Calculated properties

[r2SCAN] Ba3As2P4O16 (C2/c): distance to the convex hull = 0.0 meV per atom, cohesive energy (E_coh) = 5.40 eV atom⁻¹, D_calc = 4.16 g cm⁻³
[r2SCAN+rVV10] KCaAcBr6 (P-31c): distance to the convex hull = 81 meV per atom, cohesive energy (E_coh) = 3.97 eV atom⁻¹, D_calc = 3.81 g cm⁻³, energy of formation including the spin-orbit interaction = -2.204 eV atom⁻¹
[r2SCAN+rVV10] Ba2Te3O8 (C2/c): distance to the convex hull = 96 meV per atom, cohesive energy (E_coh) = 4.52 eV atom⁻¹, D_calc = 4.14 g cm⁻³, energy of formation including the spin-orbit interaction = -1.831 eV atom⁻¹
[r2SCAN+rVV10] C14H18Cl2N2O2Pd (P21/c): distance to the convex hull = 201 meV per atom, cohesive energy (E_coh) = 4.65 eV atom⁻¹, D_calc = 1.86 g cm⁻³
[r2SCAN+U+rVV10] MnGa2Br4Cl4 (C2/m): distance to the convex hull = 5 meV per atom, D_calc = 3.53 g cm⁻³
[r2SCAN] La6Au3N (P2_1/c): distance to the convex hull = 69 meV per atom, cohesive energy (E_coh) = 4.68 eV atom⁻¹, D_calc = 8.26 g cm⁻³, energy of formation including the spin-orbit interaction = -0.834 eV atom⁻¹
[r2SCAN+rVV10] K2PtTe2 (Immm): distance to the convex hull = 24 meV per atom, cohesive energy (E_coh) = 3.50 eV atom⁻¹, D_calc = 5.22 g cm⁻³, energy of formation including the spin-orbit interaction = -0.884 eV atom⁻¹
[r2SCAN+rVV10] Cs2SCl4 (I4/mmm): distance to the convex hull = 79 meV per atom, cohesive energy (E_coh) = 2.85 eV atom⁻¹, D_calc = 2.92 g cm⁻³
[r2SCAN+U] Cu3B7O13Cl (F-43c): distance to the convex hull = 0.0 meV per atom, D_calc = 3.99 g cm⁻³
[r2SCAN+rVV10] C12H9Cl2NO4 (P-1): distance to the convex hull = 289 meV per atom, cohesive energy (E_coh) = 5.03 eV atom⁻¹, D_calc = 1.71 g cm⁻³
[r2SCAN+rVV10] C18H16N2O6 (P-1): distance to the convex hull = 201 meV per atom, cohesive energy (E_coh) = 5.14 eV atom⁻¹, D_calc = 1.53 g cm⁻³
[r2SCAN+U] Bi12MnO20 (C2): distance to the convex hull = 23 meV per atom, D_calc = 9.00 g cm⁻³, energy of formation including the spin-orbit interaction = -1.244 eV atom⁻¹
[r2SCAN+rVV10] Li2BeSiTe4 (I-4): distance to the convex hull = 7 meV per atom, cohesive energy (E_coh) = 3.34 eV atom⁻¹, D_calc = 4.30 g cm⁻³, energy of formation including the spin-orbit interaction = -0.582 eV atom⁻¹
[r2SCAN+rVV10] ordered Ge0.5Si0.5As0.5P0.5 (P3m1): distance to the convex hull = 53 meV per atom, cohesive energy (E_coh) = 3.93 eV atom⁻¹, D_calc = 3.83 g cm⁻³
[r2SCAN] Li2Ag(CO3)2 (P-1): distance to the convex hull = 9 meV per atom, cohesive energy (E_coh) = 5.00 eV atom⁻¹, D_calc = 3.39 g cm⁻³
[r2SCAN] Rb2NbF6 (P-3m1): distance to the convex hull = 0.0 meV per atom, cohesive energy (E_coh) = 4.73 eV atom⁻¹, D_calc = 4.15 g cm⁻³
[r2SCAN+rVV10] C13H15NOS2 (P21): distance to the convex hull = 151 meV per atom, cohesive energy (E_coh) = 4.77 eV atom⁻¹, D_calc = 1.44 g cm⁻³
[r2SCAN+rVV10] KScTeSe (R3m): distance to the convex hull = 16 meV per atom, cohesive energy (E_coh) = 4.26 eV atom⁻¹, D_calc = 4.21 g cm⁻³, energy of formation including the spin-orbit interaction = -1.667 eV atom⁻¹
[r2SCAN+rVV10] CsScSiS4 (P2_1/m): distance to the convex hull = 15 meV per atom, cohesive energy (E_coh) = 4.71 eV atom⁻¹, D_calc = 3.16 g cm⁻³
[r2SCAN+U] FeScO3 (P63/mmc): distance to the convex hull = 33 meV per atom, D_calc = 4.38 g cm⁻³
[r2SCAN] ZnPH (Cc): distance to the convex hull = 67 meV per atom, cohesive energy (E_coh) = 2.53 eV atom⁻¹, D_calc = 3.26 g cm⁻³
[r2SCAN+rVV10] C13H23BrO (P2_1): distance to the convex hull = 73 meV per atom, cohesive energy (E_coh) = 4.37 eV atom⁻¹, D_calc = 1.49 g cm⁻³
[r2SCAN] CsKNpO4 (I4mm): distance to the convex hull = 15 meV per atom, cohesive energy (E_coh) = 5.16 eV atom⁻¹, D_calc = 5.75 g cm⁻³, energy of formation including the spin-orbit interaction = -2.729 eV atom⁻¹
[r2SCAN+U] Sr2YCu2NiO7 (Ima2): distance to the convex hull = 44 meV per atom, D_calc = 5.58 g cm⁻³